Calculated properties

With a dielectric-dependent hybrid with spin–orbit coupling, we obtain for a SrZrO3/KTa0.5Nb0.5O3 heterostructure on KTa0.5Nb0.5O3(001) (remark: this method failed a lab check: barrier for electrons) an electron barrier from the first layer into the second of -2.278 eV.

With HSE06 with spin–orbit coupling, we obtain for an InGaAs (81.25% In)/InAlAs (75% In) heterostructure on In0.75Al0.25As(001) an electron barrier from the first layer into the second of 0.296 eV, a hole barrier from the first layer into the second of 0.149 eV, a calculated first layer's gap of 0.406 eV and a calculated second layer's gap of 0.851 eV.

Calculations on an In0.3125Al0.3125Ga0.375Sb/GaSb heterostructure on GaSb(001) with HSE06 with spin–orbit coupling yield an electron barrier from the first layer into the second of -0.188 eV, a hole barrier from the first layer into the second of -0.033 eV, a calculated first layer's gap of 0.809 eV and a calculated second layer's gap of 0.589 eV.

With HSE06 with spin–orbit coupling, we obtain for a HgCdTe (56.25% Hg)/MgTe heterostructure on CdTe(001) an electron barrier from the first layer into the second of 1.686 eV, a hole barrier from the first layer into the second of 0.933 eV, a calculated first layer's gap of 0.315 eV and a calculated second layer's gap of 2.935 eV.

With HSE06 with spin–orbit coupling, we obtain for a GeSn (3.125% Sn)/SiSn (9.375% Sn) heterostructure on Si0.5Ge0.5(001) an electron barrier from the first layer into the second of -0.436 eV, a hole barrier from the first layer into the second of 0.720 eV, a calculated first layer's gap of 0.555 eV and a calculated second layer's gap of 0.839 eV.

Calculations on a β-Al0.25In0.25Ga1.5O3/β-Al1.5In0.25Ga0.25O3 heterostructure on β-Al1.5In0.25Ga0.25O3(010) with a dielectric-dependent hybrid with spin–orbit coupling yield an electron barrier from the first layer into the second of 1.018 eV, a calculated first layer's gap of 5.077 eV and a calculated second layer's gap of 6.358 eV.

Calculations on a GeSn (6.25% Sn)/SiGe (62.5% Ge) heterostructure on Si0.375Ge0.625(001) with HSE06 with spin–orbit coupling yield an electron barrier from the first layer into the second of -0.0803 eV, a hole barrier from the first layer into the second of 0.519 eV, a calculated first layer's gap of 0.500 eV and a calculated second layer's gap of 0.938 eV.

With HSE06 with spin–orbit coupling, we obtain for an AlAs/AlAsSb (31.25% Sb) heterostructure on GaAs0.9375Sb0.0625(001) an electron barrier from the first layer into the second of -0.016 eV, a hole barrier from the first layer into the second of -0.600 eV, a calculated first layer's gap of 1.971 eV and a calculated second layer's gap of 1.354 eV.

With a dielectric-dependent hybrid with spin–orbit coupling, we obtain for CaSnO3/KTaO3 on PrScO3(001) (remark: this method failed a lab check: barrier for electrons) an electron barrier from the first layer into the second of -0.284 eV.

With HSE06 with spin–orbit coupling, we obtain for a Hg0.625Mg0.375S0.8125Se0.1875/Zn0.625Cd0.375S0.5Te0.5 heterostructure on InP(001) an electron barrier from the first layer into the second of 0.941 eV, a hole barrier from the first layer into the second of -0.618 eV, a calculated first layer's gap of 1.420 eV and a calculated second layer's gap of 1.742 eV.

With HSE06 with spin–orbit coupling, we obtain for In0.0625Al0.9375P/In0.25Ga0.75P on In0.25Ga0.75P(001) an electron barrier from the first layer into the second of 0.559 eV, a hole barrier from the first layer into the second of -0.500 eV, a calculated first layer's gap of 2.122 eV and a calculated second layer's gap of 2.181 eV.

With HSE06 with spin–orbit coupling, we obtain for an Al0.0625Ga0.9375As0.1875Sb0.8125/GaAsSb (50% Sb) heterostructure on In0.5Al0.5As(110) an electron barrier from the first layer into the second of -0.244 eV, a hole barrier from the first layer into the second of 0.316 eV, a calculated first layer's gap of 0.673 eV and a calculated second layer's gap of 0.744 eV.

With HSE06 with spin–orbit coupling, we obtain for a GaSb/Al0.5625Ga0.4375As0.0625Sb0.9375 heterostructure on GaSb(001) an electron barrier from the first layer into the second of 0.385 eV, a hole barrier from the first layer into the second of 0.290 eV, a calculated first layer's gap of 0.589 eV and a calculated second layer's gap of 1.264 eV.

With HSE06 with spin–orbit coupling, we obtain for In0.3125Al0.6875N/Al0.625Ga0.375N on GaN(0001) an electron barrier from the first layer into the second of 0.982 eV, a calculated first layer's gap of 2.908 eV and a calculated second layer's gap of 4.310 eV.

Calculations on InAs0.5P0.5/In0.3125Al0.6875As on InP(001) with HSE06 with spin–orbit coupling yield an electron barrier from the first layer into the second of 0.728 eV, a hole barrier from the first layer into the second of 0.147 eV, a calculated first layer's gap of 0.834 eV and a calculated second layer's gap of 1.71 eV.

Calculations on a BaSnO3/Ba0.5Ca0.5ZrO3 heterostructure on Ba0.5Ca0.5ZrO3(001) with a dielectric-dependent hybrid with spin–orbit coupling (remark: this method failed a lab check: barrier for electrons) yield an electron barrier from the first layer into the second of 2.507 eV.

With HSE06 with spin–orbit coupling, we obtain for a MgZnO (25% Mg)/ZnO heterostructure on ZnO(10−10) an electron barrier from the first layer into the second of -0.316 eV, a calculated first layer's gap of 3.019 eV and a calculated second layer's gap of 2.471 eV.

With HSE06 with spin–orbit coupling, we obtain for Zn0.4375Mg0.5625Se/ZnSe on ZnSe(001) an electron barrier from the first layer into the second of -0.169 eV, a hole barrier from the first layer into the second of -0.431 eV, a calculated first layer's gap of 2.924 eV and a calculated second layer's gap of 2.323 eV.

With HSE06 with spin–orbit coupling, we obtain for an AlAs/AlP heterostructure on AlAs0.25P0.75(001) an electron barrier from the first layer into the second of -0.211 eV, a hole barrier from the first layer into the second of 0.613 eV, a calculated first layer's gap of 1.75 eV and a calculated second layer's gap of 2.15 eV.

Calculations on In0.25Ga0.75As0.3125Sb0.6875/In0.1875Al0.8125As on InP(001) with HSE06 with spin–orbit coupling yield an electron barrier from the first layer into the second of 0.301 eV, a hole barrier from the first layer into the second of 1.07 eV and a calculated second layer's gap of 1.75 eV.

Calculations on a Sr0.5Pb0.5Zr0.75Sn0.25O3/Ba0.5Sr0.5ZrO3 heterostructure on Sr0.5Pb0.5Zr0.75Sn0.25O3(001) with a dielectric-dependent hybrid with spin–orbit coupling (remark: this method failed a lab check: barrier for electrons) yield an electron barrier from the first layer into the second of -0.030 eV.

Calculations on a GaAsSb (62.5% Sb)/In0.375Al0.3125Ga0.3125As heterostructure on GaAs0.375Sb0.625(001) with HSE06 with spin–orbit coupling yield an electron barrier from the first layer into the second of -0.162 eV, a hole barrier from the first layer into the second of 0.562 eV, a calculated first layer's gap of 0.616 eV and a calculated second layer's gap of 1.02 eV.

Calculations on CaHfO3/LaScO3 on CaHfO3(001) with a dielectric-dependent hybrid with spin–orbit coupling (remark: this method failed a lab check: barrier for electrons) yield an electron barrier from the first layer into the second of 0.013 eV.

With HSE06 with spin–orbit coupling, we obtain for GaAs/In0.5625Al0.25Ga0.1875P on GaAs(001) an electron barrier from the first layer into the second of 0.266 eV, a hole barrier from the first layer into the second of 0.579 eV, a calculated first layer's gap of 1.304 eV and a calculated second layer's gap of 2.149 eV.

Calculations on an In0.0625Ga0.9375As0.0625Sb0.9375/InAs heterostructure on Al0.125Ga0.875Sb(001) with HSE06 with spin–orbit coupling yield an electron barrier from the first layer into the second of -0.733 eV, a hole barrier from the first layer into the second of 0.549 eV, a calculated first layer's gap of 0.435 eV and a calculated second layer's gap of 0.251 eV.

With HSE06 with spin–orbit coupling, we obtain for a Cd0.0625Mg0.9375Se0.9375Te0.0625/InP heterostructure on InP(110) (remark: this method failed a lab check: barrier for electrons) an electron barrier from the first layer into the second of -0.646 eV.

Calculations on Si0.46875Ge0.53125/Ge on Ge(001) with HSE06 with spin–orbit coupling yield an electron barrier from the first layer into the second of 0.305 eV, a hole barrier from the first layer into the second of -0.270 eV, a calculated first layer's gap of 0.681 eV and a calculated second layer's gap of 0.716 eV.

Calculations on In0.4375Ga0.5625As0.625Sb0.375/In0.6875Ga0.3125As0.3125P0.6875 on InP(001) with HSE06 with spin–orbit coupling yield an electron barrier from the first layer into the second of 0.0296 eV, a hole barrier from the first layer into the second of 0.653 eV, a calculated first layer's gap of 0.404 eV and a calculated second layer's gap of 1.09 eV.

Calculations on an InP/CdS heterostructure on InP(110) with HSE06 with spin–orbit coupling (remark: this method failed a lab check: barrier for electrons) yield an electron barrier from the first layer into the second of -0.207 eV. As measured, the interface of InP with CdS has a conduction band offset of 0.3 eV (in size, (100) face, crystalline CdS on InP(100), photoemission).

Calculations on an InAsP (37.5% P)/In0.8125Al0.1875As0.9375P0.0625 heterostructure on InAs(001) with HSE06 with spin–orbit coupling yield an electron barrier from the first layer into the second of 0.091 eV, a hole barrier from the first layer into the second of -0.023 eV, a calculated first layer's gap of 0.558 eV and a calculated second layer's gap of 0.625 eV.

With a dielectric-dependent hybrid with spin–orbit coupling, we obtain for a K0.5Ag0.5TaO3/PbSnO3 heterostructure on BaTiO3(001) (remark: this method failed a lab check: barrier for electrons) an electron barrier from the first layer into the second of -0.170 eV.

Calculations on a NaSbO3/BiGaO3 heterostructure on SrTiO3(001) with a dielectric-dependent hybrid with spin–orbit coupling (remark: this method failed a lab check: barrier for electrons) yield an electron barrier from the first layer into the second of 1.57 eV.